Calculated properties

[r2SCAN with HSE06 band edges] Ga2CuAsSe2 (I-4m2), Cu_Ga (remark: further charges may be stable): unpaired electrons (charge 0) = 0.00, unpaired electrons (charge -1) = 1, unpaired electrons (charge -2) = 0.00
[r2SCAN meta-GGA] SnPt5 (R32): nearest neighbours (Pt–Pt) = 2.77 Å, nearest neighbours (Pt–Sn) = 2.79 Å
[DD-r2SCANH] CdN6 (C2), at 15 GPa: calculated smallest direct gap = 3.447 eV
[r2SCAN+rVV10 shifted to the HSE06 gap] AgIO2F2 (Cmcm): refractive index at 589 nm (along a) = 1.88, refractive index at 589 nm (along b) = 1.88, refractive index at 589 nm (along c) = 2.02
[r2SCAN+rVV10] InCaSr2N (P4/mmm): log moment slope with log volume = 0.06, hydrostatic bulk modulus = 45.4 GPa
[r2SCAN shifted to the HSE06 gap] LaBiO4 (C2/c): refractive index at long wavelengths = 2.18, electronic permittivity = 4.74, refractive index at 589 nm = 2.30, birefringence at long wavelengths = 0.074, birefringence at 589 nm = 0.080, onset of direct absorption at 1 per μm = 2.62 eV
[r2SCAN meta-GGA] AgTiVO5 (C2/c): hydrostatic bulk modulus = 69.0 GPa
[r2SCAN+rVV10] U3Fr2S8 (C2/m): hole mass (along b) = 1.3 m_e
[r2SCAN meta-GGA] Hf3Si(111) slab (Pm-3m), Hf3Si-terminated, with Hf3Si beneath: work function = 4.08 eV
[r2SCAN+rVV10] Nb2AgF12 (P-1): mean on site force constant (Ag) = 214 N/m, mean on site force constant (Nb) = 691 N/m, mean on site force constant (F) = 155 N/m
[r2SCAN meta-GGA] Zn2Ni4Y2La (C2/m): nearest neighbours (Ni–Zn) = 2.44 Å, nearest neighbours (Ni–Ni) = 2.50 Å, nearest neighbours (La–Ni) = 2.73 Å, nearest neighbours (Y–Ni) = 2.78 Å
[r2SCAN+U] Sr2CuO2Cl2 (strontium copper oxychloride) (I4/mmm): energy of formation = -2.41 eV per atom
[r2SCAN meta-GGA] NaLiB4O7 (lithium sodium tetraborate) (Fdd2): strongest Raman line = 254 cm-1, strongest Raman line percent of area = 9, strongest Raman line efficiency = 5.1 ×10⁻⁹ per cm per sr, total Raman efficiency = 54 ×10⁻⁹ per cm per sr, mean electronic permittivity = 2.50
[r2SCAN+rVV10] Os2BaO8 (C2/m): volume = 15.5 Å³ per atom
[HSE06 with spin–orbit coupling] AgGaO2 (Pna21), holes (remark: The holes are so heavy that they may hop rather than move in bands, which the calculation assumes): highest power factor over relaxation time (300 K) = 15 ×10¹⁰ W/(m K² s), highest power factor over relaxation time (600 K) = 19 ×10¹⁰ W/(m K² s), highest power factor over relaxation time (900 K) = 19 ×10¹⁰ W/(m K² s)
[r2SCAN with HSE06 band edges] Sc6TeO12 (R-3), O_i: zero phonon line (hole capture at charge -1) = 2.97 eV, classical barrier to nonradiative capture (hole capture at charge -1) = 0.03 eV